Computed values

## Cd5 Hg1 Se4 Te2 (#5)
an optimally tuned hybrid (PBE-based) results
tuned SR EXX fraction: 34.6 %
second central moment of the Wannier function used in the tuning procedure: 3.50 Å²

## Ag3 P1 Se4 (#31)
an optimally tuned hybrid (PBE-based) results
tuned SR EXX fraction: 28.7 %
second central moment of the Wannier function used in the tuning procedure: 4.29 Å²

## Li1 Mo1 O6 V1 (#8)
an optimally tuned hybrid (PBE-based) results
tuned SR EXX fraction: 20.0 %
second central moment of the Wannier function used in the tuning procedure: 1.11 Å²

## γ-CuBr (F-43m)
an optimally tuned hybrid (PBE-based) results
tuned SR EXX fraction: 31.2 %
second central moment of the Wannier function used in the tuning procedure: 1.67 Å²

## Ca2 O8 P2 Zn1 (#12)
an optimally tuned hybrid (PBE-based) results
tuned SR EXX fraction: 35.6 %
second central moment of the Wannier function used in the tuning procedure: 0.90 Å²